Calculated properties

RbEuMo2O8 (space group P4/nnc) / r2SCAN / effective valence band density of states (300 K) 4.4e+20 cm⁻³ / splitting between the top valence band and the next same-spin band 0.00 eV / absolute energy difference between the majority- and minority-spin VBMs 0.13 eV
tetragonal ZrNb4Mo5 (space group P4/mmm) / r2SCAN / Zr 4d PDOS at EF (states/eV/Zr atom) 0.65 / Nb 4d PDOS at EF (states/eV/Nb atom) 0.45 / Mo 4d PDOS at EF (states/eV/Mo atom) 0.79